Calculated properties

tetragonal VPd<sub>6</sub>Al (111) surface [P4/mmm] / DFT-r2SCAN / workfunction 4.54 eV
tetragonal La<sub>3</sub>Cu<sub>2</sub>Zn (110) surface [P4/mmm], slab thickness = 7.7 Å / r²SCAN+D4+SOC / workfunction 2.95 eV
tetragonal Pt<sub>3</sub>PdNi<sub>4</sub> (110) surface [P4mm], slab thickness = 3.8 Å / DFT-PBEsol / workfunction 5.45 eV
Mg2ZnSb2 [P3m1], (01-11) surface, ending in Sb over Zn / DFT-r2SCAN / workfunction 4.80 eV
tetragonal MgIn<sub>8</sub> (001) surface [I4/mmm], slab thickness = 9.8 Å / DFT-PBEsol / workfunction 3.95 eV
monoclinic BaUTe<sub>4</sub> (110) surface [C2/m], slab thickness = 11.1 Å / DFT-PBEsol / workfunction 4.39 eV
orthorhombic Y<sub>3</sub>Ni (110) surface [Pnma], slab thickness = 8.3 Å / DFT-PBEsol / workfunction 3.20 eV
PrCo2B2C [I4/mmm], (001) surface, ending in half a plane of PrC over B / DFT-r2SCAN / workfunction 1.94 eV
Np2Se5 [P42/nmc], (001) surface, ending in 2 Se over Np / DFT-r2SCAN / workfunction 4.75 eV
HfAl2Si [I4/mmm], (101) surface / DFT-r2SCAN / workfunction 4.28 eV
tetragonal Mg<sub>9</sub>InBi<sub>2</sub> (113) surface [P4/mmm], Mg<sub>9</sub>InBi<sub>2</sub> termination above Mg<sub>9</sub>InBi<sub>2</sub> / DFT-r2SCAN / workfunction 3.68 eV
tetragonal Ba<sub>9</sub>In<sub>4</sub> (110) surface [I4/m], In termination above Ba / DFT-r2SCAN / workfunction 2.37 eV
SmAu3Al7 [R-3c], (01-12)-oriented surface, terminated by half a plane of Al over Au / DFT-r2SCAN / workfunction 4.26 eV
stannite Cu<sub>2</sub>ZnGeTe<sub>4</sub> (112) surface, Cu<sub>2</sub>ZnGe termination above 2 Te / r²SCAN+rVV10 / workfunction 4.46 eV
Ni3PtSi4 [P21/m], (100) surface, ending in Si over Si and Ni2Pt2 / DFT-r2SCAN / workfunction 4.98 eV
orthorhombic Ru<sub>2</sub>AgCu<sub>3</sub> (010) surface [Amm2], slab thickness = 7.5 Å / DFT-r2SCAN / workfunction 4.52 eV